Computed values

CuInSe2 (space group R-3m, rhombohedral) / PBEsol+D3(BJ) (remark: doubtful: it includes the strain energy of another functional's geometry) / heat of formation -0.3 eV atom⁻¹ [measured: CuInSe2 (I-42d): formation enthalpy -200 kJ/mol]
KTlTeF6 (space group P-31c) / r2SCAN meta-GGA / principal EFG component V_zz at the K site 1.87 ×10²¹ V/m² / K-site field-gradient asymmetry parameter 0.00 / absolute value of eQV_zz/h at the potassium nucleus 2.73 MHz / highest NQR transition frequency for K 1.36 MHz / principal EFG component V_zz at the Tl site 5.50 ×10²¹ V/m² / Tl-site field-gradient asymmetry parameter 0.00
TaReSi (space group P-62m) / r2SCAN meta-GGA / heat of formation -0.5 eV atom⁻¹
AuSn (space group P6/mmm, hexagonal) / HSE06 hybrid DFT (remark: doubtful: it relaxed to a cell whose proportions differ from the given one's by over 8%) / lowest optical-branch frequency at the BZ center (negative for an imaginary mode) -58.45 cm⁻¹
CaYCuSi3 (space group Fmmm, orthorhombic) / r2SCAN meta-GGA / heat of formation -0.7 eV atom⁻¹
Sr2NiO3Cl (space group P4/nmm, tetragonal) / PET-OMat-S (machine-learned potential) / elastic stiffness coefficient c44 41.71 GPa / Poisson's ratio from the Hill-averaged bulk and shear moduli 0.227 / v_L (polycrystal) 4.803 km/s / polycrystalline shear wave velocity 2.856 km/s / Debye temperature (elastic) 373.7 K
Bi14O16(SeO4)5 (space group C2, monoclinic), oxygen vacancy (V_O), Wyckoff 4c, x = 0.23, y = 0.22, z = 0.31, at equilibrium with the competing phases the host would decompose into / r2SCAN with HSE06 band edges (remark: further charges may be stable) / defect formation energy with E_F halfway between the VBM and CBM 1.93 eV
FeIr3 (space group Pmmm) / r2SCAN + spin-orbit coupling / orbital magnetic moment of iron with spins along c 0.111 Bohr magnetons